Calculated properties

With PBEsol, we obtain for a Vac_Ba⁰ center in tetragonal BaPtAl₆ [P4/mmm] (32-atom cell, chemical potentials of the pure elements) a formation energy of 3.23 eV. Calculations on monoclinic Rb₃CuHg₂F₉ [C2/m] with r2SCAN+U yield a magnetic moment of 0.00 μB/atom.